Calculated properties

formula; symmetry; functional; remark; result
In2MnZnF6; Fm-3m, #225; HSE06; -; "conventional cell volume 596.8 Å³; number of formula units Z 4"
NbS; Fm-3m; r2SCAN; -; conventional cell volume (8 atoms) 128.1 Å³
NiFe; R-3m, #166; PET-OMat-S (machine-learned potential); -; conventional cell volume (hexagonal axes, Z = 3) 67.29 Å³
CsRb2Ir3S6; Cm; PET-MAD-S 1.6+D3(BJ) (machine-learned potential); -; conventional cell volume (24 atoms) 511.8 Å³
Rb2CdGaSb2; Ibam, #72; r2SCAN+rVV10; -; "conventional cell volume 803.8 Å³; number of atoms in the cell 24; volume per atom 33.49 Å³"
NaLiO2; P63/mmc, #194; r2SCAN+D4; -; "conventional cell volume 79.70 Å³; number of formula units Z 2; volume per atom 9.963 Å³"
TiNiCo2; P4/mmm, #123; SCAN; doubtful: it relaxed to a cell whose proportions differ from the given one's by over 8%; "conventional cell volume 46.07 Å³; number of formula units Z 1; volume per atom 11.52 Å³"
MgCdZn2Te4; Amm2, #38; PBEsol; -; "conventional cell volume 492.6 Å³; number of formula units Z 2"